Calculated properties

rVV10 run on CuBr3 [C2/m] finished: volume = 25 Å³/atom
r2SCAN run on Ga2Ru [Fddd], at a pressure of 3 GPa finished: lowest optical phonon at the zone centre (negative if imaginary) = 83.05 cm⁻¹
r2SCAN run on PdPtSi2 [P21/m] (remark: metallic, and in good metals electrons carry most of the heat) finished: electronic thermal conductivity by Wiedemann Franz at 300 K = 40 W/(m K), bulk over shear modulus = 2.30, longitudinal sound speed = 5.27 km/s, transverse sound speed = 2.76 km/s, mean sound speed = 3.09 km/s, Debye temperature = 374 K, minimum lattice thermal conductivity = 0.99 W/(m K)
PBEsol run on ordered In0.5Ga0.5As0.25Sb0.75 [Pmm2] finished: volume = 30 Å³/atom
r²SCAN+D4 run on chalcopyrite SnZnAs2 finished: bulk modulus = 64 GPa
r²SCAN+rVV10 with HSE06 band edges run on Ba2TiSi2O8(100)/BeO(10-10) finished: valence offset (film less substrate) = -0.361 eV, conduction offset (film less substrate) = -4.09 eV
r²SCAN with HSE06 band edges run on NbBiO4 [P-1], oxygen-site vacancy, 2i site, fractional coordinates 0.46, 0.17, 0.86, growth regime where this defect forms most readily finished: formation energy with Fermi level at valence band top (charge +2) = -3.56 eV, formation energy with Fermi level at valence band top (charge +1) = -0.43 eV, formation energy with Fermi level at valence band top (charge 0) = 2.11 eV
r²SCANh run on Cu3TiO4 [P2/m], neutral copper-site vacancy (site 1 of 3), simulation box of 32 atoms (remark: doubtful: the run may have ended in a false, metastable or unconverged electronic or spin state) finished: calculated widest gap near the Fermi level = 1.211 eV, calculated gap between filled and empty levels = 0.000 eV [experiment: undoped Cu3TiO4 (phase not stated): optical gap 2.15 eV ((Ahν)^1/2 plot, UV-Vis DRS Tauc plot)]
r²SCAN+rVV10 run on Hf22.3Zr6.7Si4.3O66.7 glass (remark: a learned potential made the glass) finished: harmonic heat capacity (500 K) = 0.379 J/(g K), harmonic heat capacity (600 K) = 0.393 J/(g K)
r2SCAN run on Gd3Mn2C6 [P63/m] finished: mean Bader charge (Gd) = 1.67 e, mean Bader charge (Mn) = 0.70 e, mean Bader charge (C) = -1.07 e
PET-OMat-S+D3(BJ) (machine-learned potential) run on InSiTe2S [C2], at 0.5 GPa (remark: without LO-TO splitting) finished: highest zone-center phonon = 531 cm-1
r2SCAN run on ordered In0.25Ga0.75P0.75Sb0.25 [P3m1] (remark: without LO-TO splitting) finished: highest zone-center phonon = 367 cm-1
PBE0 run on bixbyite In2O3, carbon on the oxygen site (remark: C_O(+6) may not be converged; the host may rearrange around C_O(+4)) finished: transition level above valence band (+6/+4) = 1.72 eV
r²SCAN+rVV10 run on BiSnCa4H [Cmcm] finished: nearest neighbours (Ca–H) = 2.38 Å, nearest neighbours (Ca–Sn) = 3.18 Å, nearest neighbours (Ca–Bi) = 3.25 Å
r2SCAN run on ThMgAsN [R-3m] finished: quadrupole coupling size (Mg) = 4.52 MHz, highest NQR line (Mg) = 1.36 MHz, field gradient Vzz (As) = 4.84 ×10²¹ V/m², field gradient's asymmetry (As) = 0.00, quadrupole coupling size (As) = 36.4 MHz, highest NQR line (As) = 18.2 MHz
r²SCAN+rVV10 run on Ta2B(101)/Lu(0001) stack finished: work of separation = 3.62 J/m², shortest distance across = 2.53 Å, contact potential = 0.0352 eV
r²SCAN+U run on VNpF6 [Fm-3m] finished: sizes of spin moments (with spin-orbit coupling, Np) = 2.56 μB, sizes of spin moments (with spin-orbit coupling, V) = 2.19 μB, net spin moment (with spin-orbit coupling) = 5.87 μB per formula unit
r2SCAN run on LiMnOsO6 [C2] finished: calculated least direct gap = 0.49 eV, calculated band gap with spin-orbit coupling = 0.36 eV
r²SCAN+rVV10 run on In4Se3 [Pnnm] finished: formation energy = -0.6 eV/atom
PBEsol+DMFT at 600 K with J = 0.31 eV run on Ru2BiO6 [P-31m], j: 0.31, double counting: following, bands: pbesol, kelvin: 600 finished: magnetic ions' share of the states at the poorer edge of the gap by DMFT, taken as 0 if there is no gap or a wide band sets it = 0.00 %
r²SCAN+rVV10 run on OsY6I10 [P-1] finished: mean Bader basin volume (Y) = 16.9 Å³, mean Bader basin volume (Os) = 40.0 Å³, mean Bader basin volume (I) = 48.3 Å³
r²SCAN+rVV10 run on Tl2TaCl6 [C2/m] finished: electron mass (at 3° from a) = 1.4 m_e, electron mass (along b) = 3.6 m_e, electron mass (at 3° from the normal to the ab plane) = 8.2 m_e
r2SCAN run on Cs2AlHF4 [P4/mmm] finished: electron density of states mass = 0.93 m_e, effective density of conduction states at 300 K = 2.3e+19 per cm³, distance to the next conduction band = 1.66 eV, hole mass = 6.0 m_e, hole density of states mass = 12 m_e, effective density of valence states at 300 K = 1e+21 per cm³
r2SCAN run on SnCo2La6 [Immm] finished: magnetic moment = 0.0 μB/atom